DFT results

formula  space group  case  method  remark  result
Hg₂BeTe₃ (mercury beryllium telluride)  Cmc2₁, No. 36  CB electrons  HSE06 with spin–orbit coupling  -  Seebeck coefficient at 600 K and a carrier concentration of 1e+18 cm⁻³ -287 uV/K; Seebeck coefficient at 600 K and a carrier concentration of 1e+19 cm⁻³ -133 uV/K; Seebeck coefficient at 600 K and a carrier concentration of 1e+20 cm⁻³ -87 uV/K
Sb₀.₅Ta₁.₅O₅  C2/c, No. 15  statistically disordered mixed crystal  r2SCAN  -  mean separation between nearest-neighbor tantalum and oxygen atoms 2.00 Å; mean separation between nearest-neighbor antimony and oxygen atoms 1.99 Å
Sr₂NbN₃ (strontium niobium nitride)  C2/c, No. 15  substitutional carbon impurity at the nitrogen site, site 4e at 0 0.59 0.25  HSE06  -  transition level ε(3+/2+) measured from the VBM 0.90 eV; transition level ε(3+/2+) measured down from the CBM 2.46 eV
Pd-Ti-Al compound Pd₂TiAl  P4/mmm, No. 123  -  r2SCAN  -  first-neighbor distance r(Pd–Al) 2.60 Å; first-neighbor distance r(Pd–Ti) 2.81 Å
Zn-Al compound Zn₅Al₇  Pmm2, No. 25  -  r2SCAN  -  resistivity–mean free path product along the worst axis 8.42 ×10⁻¹⁶ Ω m²
a-Si₃N₄  -  substitutional selenium impurity at the nitrogen site  HSE06  this method missed its lab check in oxides; a learned potential made the glass  standard deviation of the site distribution of vertical levels for the +2 to +1 transition, referenced to the valence band top 0.44 eV; standard deviation of the site distribution of vertical levels for the 0 to +1 transition, referenced to the valence band top 0.79 eV; standard deviation of the site distribution of vertical levels for the 0 to -1 transition, referenced to the valence band top 0.82 eV
Hf-Pd-In compound HfPd₂In  P4/mmm, No. 123  -  LDA (VWN)  -  density of states within about 0.2 eV of the Fermi energy 0.519 states/eV per atom; mean Fermi speed 4.072 10⁵ m/s
NaNi(SO₄)F·2H₂O  P2₁/m, No. 11  -  r2SCAN+U and HSE06  -  strongest IR peak position 3596 cm^-1; integrated intensity of the strongest infrared absorption band 1724 km/mol; total intensity of the IR-active modes 9769 km/mol; highest polar longitudinal optical phonon frequency 3634 cm^-1
Bi₂IrSe₄Cl  C2/m, No. 12  -  r2SCAN+rVV10  -  calculated lowest direct energy gap with spin–orbit effects 0.86 eV
AlMoO₄ (aluminum molybdenum oxide)  Cmmm, No. 65  -  r2SCAN+U  -  square root of the a-axis mean-square displacement of Al at 298 K 0.064 Å; u_rms(Al) along b at 298 K 0.059 Å; rms vibrational amplitude of aluminum in the c direction at 298 K 0.060 Å; square root of the a-axis mean-square displacement of Mo at 298 K 0.049 Å; u_rms(Mo) along b at 298 K 0.055 Å; rms vibrational amplitude of molybdenum in the c direction at 298 K 0.062 Å
Cu₄In₂SnSb (copper indium tin antimonide)  Pm, No. 6  -  r2SCAN  -  calculated energy gap 0.0 eV
BaCaHgCl₆ (barium calcium mercury chloride)  P3̄1c, No. 163  -  r2SCAN+rVV10  -  ΔH_f -2.2 eV/atom